We ran r²SCAN on SrEr2O4 (space group Pnma) and found that its F_vib including zero-point energy at 50 K is 52 meV/atom, its F_vib including zero-point energy at 100 K is 50 meV/atom, its F_vib including zero-point energy at 200 K is 38 meV/atom, its F_vib including zero-point energy at 298 K is 18 meV/atom, its F_vib including zero-point energy at 600 K is -84 meV/atom and its F_vib including zero-point energy at 1000 K is -276 meV/atom.
We ran r²SCAN on monoclinic Sr₂P₂S₆ (space group P2₁/c) and found that its F_vib including zero-point energy at 50 K is 45 meV/atom, its F_vib including zero-point energy at 100 K is 42 meV/atom, its F_vib including zero-point energy at 200 K is 25 meV/atom, its F_vib including zero-point energy at 298 K is 0.0 meV/atom, its F_vib including zero-point energy at 600 K is -119 meV/atom and its F_vib including zero-point energy at 1000 K is -333 meV/atom.
We ran r²SCAN on trigonal LaSnSbO₆ (space group P312) and found that its F_vib including zero-point energy at 50 K is 66 meV/atom, its F_vib including zero-point energy at 100 K is 65 meV/atom, its F_vib including zero-point energy at 200 K is 55 meV/atom, its F_vib including zero-point energy at 298 K is 38 meV/atom, its F_vib including zero-point energy at 600 K is -50 meV/atom and its F_vib including zero-point energy at 1000 K is -221 meV/atom.
When monoclinic lithium europium tetraphosphate (space group C2/c) is calculated with r²SCAN, the F_vib including zero-point energy at 50 K is 97 meV/atom, the F_vib including zero-point energy at 100 K is 96 meV/atom, the F_vib including zero-point energy at 200 K is 88 meV/atom, the F_vib including zero-point energy at 298 K is 75 meV/atom, the F_vib including zero-point energy at 600 K is 3 meV/atom and the F_vib including zero-point energy at 1000 K is -142 meV/atom.
When monoclinic KNaMg₂Si₄O₁₀F₂ (space group C2/m) is calculated with r²SCAN, the F_vib including zero-point energy at 50 K is 87 meV/atom, the F_vib including zero-point energy at 100 K is 86 meV/atom, the F_vib including zero-point energy at 200 K is 79 meV/atom, the F_vib including zero-point energy at 298 K is 66 meV/atom, the F_vib including zero-point energy at 600 K is -7 meV/atom and the F_vib including zero-point energy at 1000 K is -155 meV/atom.
When Ga7AlAs8 (space group F-43m) is calculated with r²SCAN, the F_vib including zero-point energy at 50 K is 35 meV/atom, the F_vib including zero-point energy at 100 K is 31 meV/atom, the F_vib including zero-point energy at 200 K is 14 meV/atom, the F_vib including zero-point energy at 298 K is -14 meV/atom, the F_vib including zero-point energy at 600 K is -141 meV/atom and the F_vib including zero-point energy at 1000 K is -369 meV/atom.
When Sr2Ir(OH)8 (space group P21/c) is calculated with r²SCAN, the F_vib including zero-point energy at 50 K is 167 meV/atom, the F_vib including zero-point energy at 100 K is 165 meV/atom, the F_vib including zero-point energy at 200 K is 158 meV/atom, the F_vib including zero-point energy at 298 K is 145 meV/atom, the F_vib including zero-point energy at 600 K is 78 meV/atom and the F_vib including zero-point energy at 1000 K is -55 meV/atom.
We ran r²SCAN on A15 Zr3Au (space group Pm-3n) and found that its F_vib including zero-point energy at 50 K is 23 meV/atom, its F_vib including zero-point energy at 100 K is 18 meV/atom, its F_vib including zero-point energy at 200 K is -5 meV/atom, its F_vib including zero-point energy at 298 K is -40 meV/atom, its F_vib including zero-point energy at 600 K is -192 meV/atom and its F_vib including zero-point energy at 1000 K is -453 meV/atom.
We ran r²SCAN+rVV10 on tetragonal Ag₂CuSbSe₄ (space group I4̄2m) and found that its F_vib including zero-point energy at 50 K is 20 meV/atom, its F_vib including zero-point energy at 100 K is 12 meV/atom, its F_vib including zero-point energy at 200 K is -17 meV/atom, its F_vib including zero-point energy at 298 K is -58 meV/atom, its F_vib including zero-point energy at 600 K is -227 meV/atom and its F_vib including zero-point energy at 1000 K is -512 meV/atom.
When Sc5SiS4 (space group I4/m) is calculated with r²SCAN, the F_vib including zero-point energy at 50 K is 43 meV/atom, the F_vib including zero-point energy at 100 K is 41 meV/atom, the F_vib including zero-point energy at 200 K is 29 meV/atom, the F_vib including zero-point energy at 298 K is 7 meV/atom, the F_vib including zero-point energy at 600 K is -100 meV/atom and the F_vib including zero-point energy at 1000 K is -302 meV/atom.
When orthorhombic Ga₂Se₂S (space group Imm2) is calculated with r²SCAN+rVV10, the F_vib including zero-point energy at 50 K is 33 meV/atom, the F_vib including zero-point energy at 100 K is 29 meV/atom, the F_vib including zero-point energy at 200 K is 10 meV/atom, the F_vib including zero-point energy at 298 K is -20 meV/atom, the F_vib including zero-point energy at 600 K is -154 meV/atom and the F_vib including zero-point energy at 1000 K is -391 meV/atom.
When rhombohedral Ba₃Sr₃NbO₈ (space group R3̄m) is calculated with r²SCAN, the F_vib including zero-point energy at 50 K is 41 meV/atom, the F_vib including zero-point energy at 100 K is 38 meV/atom, the F_vib including zero-point energy at 200 K is 21 meV/atom, the F_vib including zero-point energy at 298 K is -5 meV/atom, the F_vib including zero-point energy at 600 K is -125 meV/atom and the F_vib including zero-point energy at 1000 K is -344 meV/atom.
We ran r²SCAN+rVV10 on monoclinic YAlTe₂ (space group Pm) and found that its F_vib including zero-point energy at 50 K is 25 meV/atom, its F_vib including zero-point energy at 100 K is 20 meV/atom, its F_vib including zero-point energy at 200 K is -3 meV/atom, its F_vib including zero-point energy at 298 K is -37 meV/atom, its F_vib including zero-point energy at 600 K is -186 meV/atom and its F_vib including zero-point energy at 1000 K is -442 meV/atom.
When orthorhombic CuScZrS₄ (space group Imma) is calculated with r²SCAN, the F_vib including zero-point energy at 50 K is 39 meV/atom, the F_vib including zero-point energy at 100 K is 37 meV/atom, the F_vib including zero-point energy at 200 K is 22 meV/atom, the F_vib including zero-point energy at 600 K is -120 meV/atom and the F_vib including zero-point energy at 1000 K is -333 meV/atom.
When high-temperature La₂WO₆ is calculated with r²SCAN, the F_vib including zero-point energy at 50 K is 61 meV/atom, the F_vib including zero-point energy at 100 K is 58 meV/atom, the F_vib including zero-point energy at 200 K is 46 meV/atom, the F_vib including zero-point energy at 298 K is 27 meV/atom, the F_vib including zero-point energy at 600 K is -71 meV/atom and the F_vib including zero-point energy at 1000 K is -256 meV/atom.
When tetragonal Ga₂GeSe (space group I4̄2d) is calculated with r²SCAN, the F_vib including zero-point energy at 50 K is 30 meV/atom, the F_vib including zero-point energy at 100 K is 25 meV/atom, the F_vib including zero-point energy at 200 K is 5 meV/atom, the F_vib including zero-point energy at 298 K is -26 meV/atom, the F_vib including zero-point energy at 600 K is -165 meV/atom and the F_vib including zero-point energy at 1000 K is -409 meV/atom.